First-principles data

With r2SCAN, we obtain for monoclinic Ag2Cr2O7 in C2/m an entropy of lattice vibrations at 50 K of 47 J/(mol K), an entropy of lattice vibrations at 100 K of 113 J/(mol K), an entropy of lattice vibrations at 200 K of 218 J/(mol K), an entropy of lattice vibrations at 298 K of 295 J/(mol K), an entropy of lattice vibrations at 600 K of 456 J/(mol K) and an entropy of lattice vibrations at 1000 K of 588 J/(mol K).